At the DFT-PBEsol level, Gd4NiCr2TiO12 (space group #2) shows a cell volume of 220.6 Å³ and a number of formula units Z of 1.

According to DFT-PBE, ScTiB4 (space group #71) has a cell volume of 111.3 Å³ and a number of formula units Z of 2.

At the DFT-r2SCAN level, MnFe2IrO8 (space group #3) shows a cell volume of 117.8 Å³ and a number of atoms in the cell of 12.

According to DFT-PBEsol, CsLaS2 (space group R-3m) has a cell volume (hexagonal axes) of 378.1 Å³, a number of atoms in the cell of 12 and a volume per atom of 31.51 Å³.

According to DFT-PBEsol, α-zirconium (space group #194) has a cell volume (2 atoms) of 44.75 Å³.

At the r²SCAN+SOC level, Ba6Sr2CaZn3 (space group #35) shows a cell volume (Z = 2) of 1087 Å³.

At the DFT (LDA) level, In5GaN6 (space group #8) shows a cell volume of 342.7 Å³ and a number of atoms in the cell of 24.

At the DFT (LDA) level, Y2Pt3NiAl2 (space group #156) shows a cell volume of 138.9 Å³ and a number of atoms in the cell of 8.

According to DFT-r2SCAN, NbGe2 (niobium digermanide) (space group #62) has a cell volume (Z = 4) of 204.2 Å³ and a volume per atom of 17.02 Å³.

According to r²SCAN+rVV10, C12H36AlCl3O6S6 (space group #148) has a cell volume (hexagonal axes) of 1962 Å³, a number of formula units Z of 3 and a volume per atom of 10.22 Å³.

At the DFT-PBEsol level, Li2TaBiO6 (space group #146) shows a cell volume (hexagonal axes) of 330.5 Å³ and a number of atoms in the cell of 30.

According to DFT-r2SCAN, Ag2CdSiTeS3 (space group #8) has a cell volume (Z = 2) of 386.6 Å³.

According to DFT-HSE06, Ba2TiSnO6 (space group #225) has a cell volume of 530.6 Å³, a number of formula units Z of 4 and a volume per atom of 13.26 Å³.

At the HISS level, Rb4MgP2 (space group #166) shows a cell volume (hexagonal axes) of 859.9 Å³, a number of atoms in the cell of 21 and a volume per atom of 40.95 Å³.

At the DFT-r2SCAN level, Na2Te2O7 (space group #74) shows a cell volume of 544.8 Å³, a number of atoms in the cell of 44 and a volume per atom of 12.38 Å³.

At the DFT-HSE06 level, Li2CdZnP2 (space group #160) shows a cell volume (hexagonal axes) of 310.7 Å³ and a number of formula units Z of 3.

At the r²SCAN+rVV10 level, C16H16I2O14Zn2 (space group C2) shows a cell volume (Z = 2) of 1146 Å³ and a volume per atom of 11.46 Å³.

According to DFT-r2SCAN, ScZrN (space group #187) has a cell volume of 95.77 Å³, a number of atoms in the cell of 6 and a volume per atom of 15.96 Å³.

According to PBEsol0, Sc2AlN3 (space group #71) has a cell volume (12 atoms) of 122.5 Å³.

According to MACE-MPA-0 (machine-learned potential), Cd8SeTe7 (space group #42) has a cell volume of 2296 Å³ and a number of atoms in the cell of 64.

According to DFT-PBEsol, Na2PdC2 (space group #164) has a cell volume (Z = 1) of 89.72 Å³.

At the r²SCAN+U+rVV10 level, CsKFe2Br8 (space group #2) shows a cell volume of 444.7 Å³, a number of formula units Z of 1 and a volume per atom of 37.06 Å³.

At the rev-vdW-DF2 level, TiPtS4 (space group #164) shows a cell volume of 226.6 Å³ and a number of atoms in the cell of 12.

According to r²SCAN+rVV10, monoclinic zinc diarsenide has a cell volume of 550.6 Å³ and a number of atoms in the cell of 24.